Simulation summary

stannite Cu₂BeSnS₄ / r2SCAN / average vibrational frequency of the copper atoms: 118 cm-1 / average vibrational frequency of the beryllium atoms: 454 cm-1 / average vibrational frequency of the tin atoms: 140 cm-1 / average vibrational frequency of the sulfur atoms: 273 cm-1
V2Mn3Ga in P-3m1 / r2SCAN / enthalpy of formation: -0.30 eV per atom
MnAsO4·H2O in C2/c / r2SCAN+U / V_zz at the Mn nucleus: -0.85 ×10²¹ V/m² / asymmetry parameter of the electric field gradient at Mn: 0.43 / magnitude of e²qQ/h at the Mn site: 6.81 MHz / highest nuclear quadrupole resonance frequency of manganese: 1.98 MHz / V_zz at the H nucleus: 3.09 ×10²¹ V/m² / asymmetry parameter of the electric field gradient at H: 0.09
WCuSi in P4/nmm / a learned potential, on a structure that the potential relaxed and DFT didn't / volume of the MLFF-optimized structure without DFT optimization: 13.10 Å³ per atom / E_f (MLIP energy and geometry, not DFT-relaxed): 0.039 eV per atom / ΔE_MLIP vs. competing phases (MLIP-relaxed, not DFT-relaxed): 189 meV/atom
Rb2CdP2O7 in P21/c / r2SCAN / electron DOS mass m_de: 0.55 m_e / effective DOS N_c (T = 300 K): 1e+19 cm^-3 / energy distance from the lowest conduction band to the next: 0.23 eV / effective hole mass: 16 m_e / hole density-of-states effective mass: 14 m_e / N_V (300 K): 1.3e+21 cm^-3
Ni₀.₇₆P₀.₂₄ metallic glass / r2SCAN (remark: a learned potential made the glass) / harmonic phonon specific heat at 100 K: 0.241 J g⁻¹ K⁻¹ / harmonic phonon specific heat at 150 K: 0.331 J g⁻¹ K⁻¹ / harmonic phonon specific heat at 200 K: 0.382 J g⁻¹ K⁻¹ / harmonic phonon specific heat at 250 K: 0.412 J g⁻¹ K⁻¹ / harmonic phonon specific heat at 300 K: 0.430 J g⁻¹ K⁻¹ / harmonic phonon specific heat at 400 K: 0.450 J g⁻¹ K⁻¹
In₃Ga₂Te₅ in C2/m, (100) surface plane, 10.9 Å thick / HSE06 / calculated band gap E_g: 0.00 eV
BaPb₂Te₃ in Immm / HSE06 / calculated band gap E_g: 1.81 eV
UPd₂Al₃ in P6/mmm / r2SCAN / enthalpy of formation: -0.72 eV per atom
SrMg₆Ag₄ in P6̄m2 / r2SCAN / number of electrons in occupied 4d states per Ag atom: 9.9 / centroid of the occupied Ag 4d PDOS (E_F = 0): -5.31 eV
nickel hydrazinium sulfate in P1̄, (100) surface plane, terminated by O (out of SO₂), with H, SO (out of SO₂) and O beneath / r2SCAN+U+rVV10 / occupied surface-state energy relative to the VBM: 0.47 eV / energy separation of unfilled surface states below the conduction-band bottom: 0.86 eV / directionally averaged tensile surface stress: 0.6 N/m
BaLa4 in I4/mmm / r2SCAN / closest La–La contact distance: 3.72 Å / closest Ba–Ba contact distance: 3.82 Å
Cu2CdIn2Se5 in C2221, (510) surface / r2SCAN / surface energy γ: 0.46 J/m²
Y₃Al₄Ge₂ in C2/m / r2SCAN / R at λ = 450 nm: 49 % / R at λ = 550 nm: 54 % / R at λ = 633 nm: 58 % / R at λ = 650 nm: 58 %
C16H16Cl2N4O6 in P-1 / r2SCAN+rVV10 / V_zz at the Cl nucleus: 3.88 ×10²¹ V/m² / asymmetry parameter of the electric field gradient at Cl: 0.66 / magnitude of e²qQ/h at the Cl site: 7.67 MHz / highest nuclear quadrupole resonance frequency of chlorine: 4.10 MHz
Zr₅Ru₄Al in P4/mmm / r2SCAN / average volume per atom: 17.7 Å³ per atom
wurtsalt ZnZrN₂, N interstitial / r2SCAN with HSE06 band edges (remark: further charges may be stable) / (1-/3-) defect level above the top of the valence band: 2.97 eV / (1-/3-) defect level below the bottom of the conduction band: 0.23 eV
MgMn₂Pd₃ in P2/m / r2SCAN / net spin moment: 0.00 μB per atom
KMgSb in P4/nmm / r2SCAN / ion-clamped dielectric constant (r²SCAN): 6.56
EuTc₂O₈ in P3̄m1 / HSE06 / calculated band gap E_g: 0.45 eV
Fe2In2O7 in Fd-3m / r2SCAN+U / average volume per atom: 10.8 Å³ per atom
Hf₅Ru₄Ir in P4/mmm / r2SCAN / product of resistivity and electron mean free path along the least favourable axis: 28.3 ×10⁻¹⁶ Ω m²
TiSiO4 in Cmmm / PBEsol / enthalpy of formation: -2.90 eV per atom
Rb2BeSiO4 in Fddd / r2SCAN / average volume per atom: 16.1 Å³ per atom